First-principles data

r²SCAN gives triclinic PtGaF6 [No. 2] a C24 of -24.2 GPa, a C25 of 15.5 GPa, a C26 of -4.7 GPa, a C34 of 6.5 GPa, a C35 of -8.6 GPa and a C36 of -6.4 GPa.

r²SCAN gives La2Ag2O2TeSe [P4mm] a valence-band separation E_v1 − E_v2 of 0.00 eV.

r²SCAN gives tetragonal Au2Cu2SnBi [No. 107] an electronic DOS in a window of about ±0.2 eV centered on the Fermi energy of 0.301 states/eV per atom.

r2SCAN + spin-orbit coupling predicts that orthorhombic FePd14Au [No. 38] has an Au orbital moment for magnetization along the b axis of 0.035 μB and an orbital moment of Au for c-axis magnetisation of 0.038 μB.

r2SCAN+U predicts that monoclinic K2LiPuBr6 [No. 14] has a modulus of the Pu atomic spin moment with SO coupling of 4.64 μB and a total m_s (with SOC) of 4.85 μB per formula unit.

r²SCAN gives monoclinic LaY2ZrN4 [No. 10] a C11 of 331 GPa, a C12 of 92.7 GPa, a C13 of 98.7 GPa, a C22 of 323 GPa, a C23 of 106 GPa and a C33 of 349 GPa.

r2SCAN+rVV10 shifted to the HSE06 gap predicts that Cu2PuBr8 [C2/m] has a calculated blueshift of the absorption onset from the bandgap of 0.14 eV, an E_onset (direct absorption, α = 10/μm) of 1.55 eV and an ideal solar conversion efficiency of a 0.5 micron thick PV cell without phonon-assisted absorption of 29.9 %.

r2SCAN+rVV10 gives Pnnm RuAs2(101) on Fd-3m Si(100) a work of separation (WoS) of 2.33 J/m2, a shortest film–substrate distance of 2.32 angstrom and an interface dipole Δ of -0.119 eV.

HSE predicts that tetragonal MgCu4P2 [No. 136] ((001)-plane biaxial strain: -0.8%) has an electronic DOS in a window of about ±0.4 eV centered on the Fermi energy of 0.082 states/eV per atom, a strain energy of 0.885 meV atom⁻¹ and an average in-plane stress (tensile positive) of -1.382 GPa.

r2SCAN+rVV10 predicts that K2PmSmTe4 [P2/m] (remark: 4f levels left out) has a convex hull distance ΔE_hull of 0.0 meV atom⁻¹, a calculated density of 5.06 g/cm^3 and an energy of formation including the spin-orbit interaction of -1.660 eV atom⁻¹.

r²SCAN predicts that monoclinic CoRuRh2Ir4 [No. 10] has an occupation n_3d per Co atom of 7.6, a centroid of the occupied Co 3d PDOS (E_F = 0) of -2.73 eV, an occupation n_4d per Ru atom of 7.2, a centroid of the occupied Ru 4d PDOS (E_F = 0) of -3.16 eV, an occupation n_4d per Rh atom of 8.2 and a centroid of the occupied Rh 4d PDOS (E_F = 0) of -3.20 eV.

r²SCAN predicts that monoclinic RbAg2HfF8 [No. 12] has a ⟨V_Bader⟩(Rb) of 27.2 Å^3, a ⟨V_Bader⟩(Ag) of 20.3 Å^3, a ⟨V_Bader⟩(Hf) of 9.8 Å^3 and a ⟨V_Bader⟩(F) of 17.0 Å^3.

r2SCAN+rVV10 and r2SCAN gives hexagonal ZrSe2 [No. 186] a maximum e_33 over all directions of 0.06 C m⁻², a longitudinal piezoelectric d constant maximised over direction of 3.5 pC/N, a largest piezoelectric shear constant d of 10.1 pC/N, a magnitude of the hydrostatic piezoelectric coefficient d_h of 2.2 pC/N, a largest longitudinal piezoelectric voltage constant of 29.8 mV m/N and a max. thickness-mode k² of 0.2 %.

r²SCAN predicts that Ti2CoB2 [P4/mbm] has a local magnetic moment on Co of 1.30 μB.

r²SCAN gives a neutral Hf vacancy (VHf) in tetragonal Hf5Si4 [No. 92] (Wyckoff 4a, (x, y, z) = (0.17, 0.17, 0), Hf-rich chemical potentials) an unrelaxed formation energy E_f of 3.29 eV.

r²SCAN gives the (2 1 0) surface of double perovskite Ba2ScSbO6 a surface energy σ of 1.40 J/m2.